Computed values

Ca3AuIn2 (P4/mmm) | r2SCAN meta-GGA | average volume per atom 27 Å3/atom
Ag2HgCl4 (I-42m) | r2SCAN+rVV10 shifted to the HSE06 gap | n⊥c (λ = 589 nm) 2.01 | RI at 589 nm (along c) 2.06
Bi₃InS₆ (R3m) | GW (G0W0 from r2SCAN) | calculated Eg (direct) 1.53 eV | quasiparticle weight at the valence band maximum 0.75 | QP weight at the CBM 0.79 | calculated band gap with SOC 0.93 eV | calculated smallest same-k valence-to-conduction gap with SOC 0.93 eV
InAlO₃ (P6₃/mmc) | an optimally tuned hybrid (PBE-based, with a spin-orbit correction) | calculated difference between the minimum direct gap and the fundamental gap with the optimally tuned hybrid functional 0.33 eV
V4Mo3Sn (P4/mmm) | r2SCAN meta-GGA | interband ε2 at 0.5 eV 71 | interband ε2 at 0.75 eV 62 | interband ε2 at 1 eV 56 | interband ε2 at 1.25 eV 59 | interband ε2 at 1.5 eV 45 | interband ε2 at 2 eV 29
Ce₃Pb₂Sn₅ (Cmmm) | r2SCAN meta-GGA | Vzz at the Pb nucleus 38.1 ×10²¹ V/m² | EFG asymmetry parameter η at the Pb site 0.33
Cu₂HgSiTe₄(110) on Cu₂O(110) | r2SCAN+rVV10 with HSE06 band edges | valence-band edge of Cu₂HgSiTe₄ above that of Cu₂O 0.657 eV | conduction-band edge of Cu₂HgSiTe₄ above that of Cu₂O -0.601 eV
SrRh₂P₄ (I4/mmm) | r2SCAN meta-GGA | shear modulus 54.8 GPa | Young's modulus E 143 GPa | Poisson's ratio ν 0.31 | density 5.39 g cm⁻³ | inverse volume compressibility 125 GPa | universal anisotropy factor AU 0.30
SnP₃ (Pmm2) | DFT-LDA (remark: doubtful) | Fermi-surface average of vF 5.818 10⁵ m/s
MgGaRhO₄ (P4₁22) | r2SCAN meta-GGA | Mg c-axis RMS displacement at 298 K 0.071 Å | Mg RMS displacement ⊥ c at 298 K 0.070 Å | Ga c-axis RMS displacement at 298 K 0.063 Å | Ga RMS displacement ⊥ c at 298 K 0.061 Å | Rh c-axis RMS displacement at 298 K 0.052 Å | Rh RMS displacement ⊥ c at 298 K 0.052 Å
Ti₂CuH₂ (I4/mmm) | r2SCAN meta-GGA | DOS within ~0.4 eV of EF 0.652 states/eV per atom
Ga₄BAs₅ (R3m) | DFT (PBEsol) | bulk elastic modulus 77 GPa
MnIr2 (Cmmm), +2.4% uniaxial strain along [010] | r2SCAN+rVV10 | DOS within ~0.2 eV of EF 0.916 states/eV per atom | spin polarization near the Fermi level 55.11 % | largest local spin magnetic moment μ_spin 3.457 Bohr magnetons | elastic strain energy 7.550 meV per atom | uniaxial stress (+ tensile, − compressive) 7.253 GPa
Tl2CuZnF6 (I4/mmm) | r2SCAN+U | average volume per atom 14 Å3/atom
chalcopyrite-type ZnSnSb₂, conduction electrons | r2SCAN+SOC (remark: The undoped crystal's own electrons and holes change the coefficient by 10 μV/K or more up to 10¹⁹ per cm³ at 600 K and up to 10¹⁹ at 900 K, and the second set's often at heavier doping and lower temperature too. Those values hang on the gap, and on giving electrons and holes the same relaxation time. r2SCAN usually makes a gap too narrow) | Seebeck coefficient at 600 K and a carrier concentration of 1e+18 cm⁻³ -155 μV K⁻¹ | Seebeck coefficient at 600 K and a carrier concentration of 1e+19 cm⁻³ -244 μV K⁻¹ | Seebeck coefficient at 600 K and a carrier concentration of 1e+20 cm⁻³ -151 μV K⁻¹
BaAu₂SbAs (P2₁/m), (100)-oriented surface, outermost layer Sb, subsurface BaAuAs | r2SCAN+rVV10 | work function 4.0 eV
MnGa₂O₄ (I4̄), temp. 600 K | r2SCAN+U | ω at 50% κph accumulation (100 nm grains) 74 1/cm | ω at 90% κph accumulation (100 nm grains) 166 1/cm
Li₂CeCoH₈ (P3̄m1) | r2SCAN meta-GGA | net magnetization 0.12 T
TiRuIr6 (P4/mmm) | r2SCAN meta-GGA | interband ε2 at 3 eV 27 | interband ε2 at 5 eV 8.9
perovskite SrHfS₃ (Pnma), N dopant on a S site, Wyckoff 4c, x = 0.48, y = 0.25, z = 0.59, in the chemical potential limit that most favors the defect | r2SCAN with HSE06 band edges | formation energy in the +3 charge state with the Fermi level at the valence band maximum 1.10 eV | formation energy in the +2 charge state with the Fermi level at the valence band maximum 1.73 eV | formation energy in the +1 charge state with the Fermi level at the valence band maximum 2.44 eV | formation energy in the -1 charge state with the Fermi level at the valence band maximum 2.76 eV
C10H6AgNO2 (P-1) | r2SCAN+rVV10 | formation enthalpy -0.2 eV/atom
ScS₂ (Immm) | r2SCAN+rVV10 | density 3.16 g cm⁻³ | decomposition energy (negative if stable) 92 meV per atom | cohesive energy 5.21 eV/atom
Cu₂Ga₂S₃Te (C2), As dopant on a S site (site 1 of 2), 1/12 substitution | HSE06 hybrid DFT (remark: doubtful) | calculated maximum gap around the Fermi energy 0.834 eV | total magnetization of the cell 1 Bohr magnetons
InGa₂AlPN₃ (Pmm2) | r2SCAN meta-GGA | average volume per atom 14 Å3/atom